{"compound": "Rb3Bi2Br9", "space_group": "P21/c", "method": "r²SCAN+rVV10", "electron density of states mass [m_e]": 0.97, "effective density of conduction states at 300 K [per cm³]": 2.4e+19, "distance to the next conduction band [eV]": 0.00, "hole mass [m_e]": 2.0, "hole density of states mass [m_e]": 3.0, "effective density of valence states at 300 K [per cm³]": 1.3e+20}
{"compound": "BaBe2As2", "space_group": "I4/mmm", "method": "r2SCAN meta-GGA", "electron density of states mass [m_e]": 0.73, "effective density of conduction states at 300 K [per cm³]": 1.6e+19, "distance to the next conduction band [eV]": 0.31, "hole mass [m_e]": 0.34, "hole density of states mass [m_e]": 0.82, "effective density of valence states at 300 K [per cm³]": 1.9e+19}
{"compound": "FrPH", "space_group": "P1", "method": "r²SCAN+rVV10", "electron density of states mass [m_e]": 0.75, "effective density of conduction states at 300 K [per cm³]": 1.6e+19, "distance to the next conduction band [eV]": 1.06, "hole mass [m_e]": 4.0, "hole density of states mass [m_e]": 7.4, "effective density of valence states at 300 K [per cm³]": 5e+20}
{"compound": "Na4NiRhO6", "space_group": "C2", "method": "r²SCAN+U", "electron density of states mass [m_e]": 4.6, "effective density of conduction states at 300 K [per cm³]": 2.5e+20, "distance to the next conduction band of its spin [eV]": 0.19, "distance to the conduction bottom of the other spin [eV]": 2.11, "hole mass [m_e]": 5.8, "hole density of states mass [m_e]": 6.9}
{"compound": "Na5TcO4F2", "space_group": "Amm2", "method": "r2SCAN meta-GGA", "electron density of states mass [m_e]": 4.9, "effective density of conduction states at 300 K [per cm³]": 2.7e+20, "distance to the next conduction band of its spin [eV]": 0.02, "hole mass [m_e]": 12, "hole density of states mass [m_e]": 13, "effective density of valence states at 300 K [per cm³]": 1.1e+21}
{"compound": "K2SrUSe4", "space_group": "P2/m", "method": "r²SCAN+rVV10", "electron density of states mass [m_e]": 2.8, "effective density of conduction states at 300 K [per cm³]": 1.2e+20, "distance to the next conduction band of its spin [eV]": 0.19, "distance to the conduction bottom of the other spin [eV]": 0.96, "hole mass [m_e]": 2.1, "hole density of states mass [m_e]": 2.3}
{"compound": "KLuFeO3", "space_group": "Cmcm", "method": "r²SCAN+U", "electron density of states mass [m_e]": 0.63, "effective density of conduction states at 300 K [per cm³]": 1.2e+19, "distance to the next conduction band of its spin [eV]": 0.66, "hole mass [m_e]": 19, "hole density of states mass [m_e]": 23, "effective density of valence states at 300 K [per cm³]": 2.7e+21}
{"compound": "C6H5BrN2O", "space_group": "P21/c", "method": "r²SCAN+rVV10", "electron density of states mass [m_e]": 5.7, "effective density of conduction states at 300 K [per cm³]": 3.4e+20, "distance to the next conduction band [eV]": 0.00, "hole mass [m_e]": 4.3, "hole density of states mass [m_e]": 4.3, "effective density of valence states at 300 K [per cm³]": 2.3e+20}
{"compound": "Ca2SCl2", "space_group": "R-3m", "method": "r²SCAN+rVV10", "electron density of states mass [m_e]": 2.5, "effective density of conduction states at 300 K [per cm³]": 1e+20, "distance to the next conduction band [eV]": 1.52, "hole mass [m_e]": 1.8, "hole density of states mass [m_e]": 4.2, "effective density of valence states at 300 K [per cm³]": 2.1e+20}
{"compound": "YMoN3", "space_group": "Cmcm", "method": "r2SCAN meta-GGA", "electron density of states mass [m_e]": 2.3, "effective density of conduction states at 300 K [per cm³]": 8.9e+19, "distance to the next conduction band [eV]": 0.83, "hole mass [m_e]": 0.94, "hole density of states mass [m_e]": 1.8, "effective density of valence states at 300 K [per cm³]": 6.1e+19}
{"compound": "Cs2NaRuF6", "space_group": "Fm-3m", "method": "r2SCAN meta-GGA", "electron density of states mass [m_e]": 32, "effective density of conduction states at 300 K [per cm³]": 4.5e+21, "distance to the next conduction band of its spin [eV]": 1.35, "hole mass [m_e]": 30, "hole density of states mass [m_e]": 17, "effective density of valence states at 300 K [per cm³]": 1.7e+21}
{"compound": "ZnSc2GeO6", "space_group": "R3", "method": "r2SCAN meta-GGA", "electron density of states mass [m_e]": 0.52, "effective density of conduction states at 300 K [per cm³]": 9.5e+18, "distance to the next conduction band [eV]": 1.33, "hole mass [m_e]": 2.3, "hole density of states mass [m_e]": 3.1, "effective density of valence states at 300 K [per cm³]": 1.4e+20}